DFT results

## monoclinic RbAcSnS4 (P21/m)
r2SCAN+rVV10 results
electron mass (along b): 0.46 m_e
electron mass (at 9° from a): 0.82 m_e
electron mass (at 9° from the normal to the ab plane): 2.2 m_e

## melt-quenched amorphous La0.61Ti0.39O1.695
r2SCAN+rVV10 results
remark: a learned potential made the glass
harmonic heat capacity (100 K): 0.188 J/(g K)
harmonic heat capacity (150 K): 0.274 J/(g K)
harmonic heat capacity (200 K): 0.335 J/(g K)
harmonic heat capacity (250 K): 0.378 J/(g K)
harmonic heat capacity (300 K): 0.409 J/(g K)
harmonic heat capacity (400 K): 0.447 J/(g K)

## hexagonal Ru5Ni (P-6m2)
DFT (PBEsol) results
formation energy: 0.0 eV/atom

## orthorhombic CdZn4Te4S (Imm2), Zn vacancy defect (Vac_Zn), Wyckoff position 4d (0, 0.2, 0.05), growth conditions most favorable for the defect
r2SCAN+rVV10 with HSE06 band edges results
remark: further charges may be stable
formation energy with Fermi level in mid gap: 0.64 eV

## tetragonal BaSrMnO4 (I4mm)
r2SCAN+U results
distance to the next valence band of its spin: 0.00 eV

## kotulskite (PdTe) (P63/mmc), under biaxial strain of +2.4% in the (10-10) plane
PET-MAD-S 1.6 (machine-learned potential) results
energy relative to the unstrained cell: 4.236 meV/atom
mean in-plane stress, positive in tension: 1.341 GPa

## rhombohedral Rb6GeCl8 (R-3)
r2SCAN+rVV10 results
energy above hull: 39 meV/atom
cohesive energy: 3.31 eV/atom
density: 3.01 g/cm³

## film of tetragonal BaTiO3(110) on ferroelectric orthorhombic HfO2(110)
r2SCAN+rVV10 with HSE06 band edges results
valence offset (film less substrate): 0.21 eV
conduction offset (film less substrate): -2.55 eV

## orthorhombic C2Cl6Br5SeTa (Cmc21)
MS1 results
remark: doubtful: it includes the strain energy of another functional's geometry
formation energy: -0.4 eV/atom

## rhombohedral Fe2Ni2Ga (R-3m)
r2SCAN with spin–orbit coupling results
spin magnetisation: 1.33 T

## YbMgGa4 (P-6m2)
r2SCAN meta-GGA results
unscreened plasma energy of free electrons: 3.11 eV
least unscreened plasma energy over polarisations: 2.15 eV
lowest plasmon: 13.88 eV
sunlight absorbed by an opaque piece: 40 %
daylight through a 10 nm film: 10 %
width of hyperbolic range: 0.00 eV

## monoclinic Ca3WO6 (P21/c)
r2SCANh results
magnetic moment: 0.0 μB/atom

## monoclinic AgPSe3 (C2/m)
r2SCAN+rVV10 and r2SCAN results
mean longitudinal polar phonon: 19 meV

## rhombohedral YHfN2 (R-3m)
r2SCAN meta-GGA results
density: 9.55 g/cm³
energy above competing phases: -18 meV/atom
states at Fermi level: 0.21 per eV per atom

## orthorhombic SrSbF5 (Pbcm), (011) facet, F-terminated, with 2 F beneath, from the bulk band edges
HSE06 hybrid DFT results
surface electron affinity: 1.6 eV

## rhombohedral FrSr2IO6 (R3)
r2SCAN meta-GGA results
distance to the next valence band: 0.01 eV

## orthorhombic Sc2TiO5 (Cmc21), hole carriers
r2SCAN with spin–orbit coupling results
Seebeck coefficient at 900 K (doping 1e+18 per cm³): 816 μV/K
Seebeck coefficient at 900 K (doping 1e+19 per cm³): 618 μV/K
Seebeck coefficient at 900 K (doping 1e+20 per cm³): 421 μV/K
Seebeck coefficient at 900 K (doping 1e+21 per cm³): 231 μV/K

## TiSe on AlN(000-1)
r2SCAN with HSE06 band edges results
remark: this method failed its lab check
electron barrier: 2.43 eV
hole barrier: 3.17 eV

## orthorhombic Sr2YCoO5 (Pnma)
r2SCAN+U results
density: 4.86 g/cm³
energy above competing phases: 53 meV/atom

## ZrVF6 (Fm-3m)
Meep, on r2SCAN with the gap of HSE06 results
wire-grid extinction ratio at 365 nm: 9.4 dB
wire-grid transmittance at 365 nm: 70 %

## amorphous SiO2/largely crystalline HfO2 with a layer of Mo oxide at 3.6×10¹⁴ cations/cm²
r2SCAN with HSE06's opening results
remark: a learned potential made the glass; this method failed its lab check
calculated slab gap: 3.310 eV

## orthorhombic W2O3(PO4)2 (Pnma), F substituting for O (F_O), 4c site (0.49, 0.25, 0.11)
r2SCAN with HSE06 band edges results
remark: further charges may be stable
zero phonon line (hole capture at charge 0): 3.06 eV
relaxation energy (hole capture at charge 0): 0.72 eV
mean phonon energy (hole capture at charge 0): 106 meV
lower bound on the Huang Rhys factor (hole capture at charge 0): 6.8
classical barrier to nonradiative capture (hole capture at charge 0): 1.90 eV
emission peak if radiative (hole capture at charge 0): 2.34 eV

## Ta2N(0001)/Rh(111)
r2SCAN+rVV10 results
work of separation: 6.60 J/m²
shortest distance across: 2.42 Å
contact potential: -0.343 eV

## Hf4Co7Ge6 (Im-3m)
r2SCAN meta-GGA results
field gradient Vzz (Hf): 35.8 ×10²¹ V/m²
field gradient's asymmetry (Hf): 0.01
quadrupole coupling size (Hf): 2918 MHz
highest NQR line (Hf): 625 MHz
field gradient Vzz (Ge): 5.11 ×10²¹ V/m²
field gradient's asymmetry (Ge): 0.00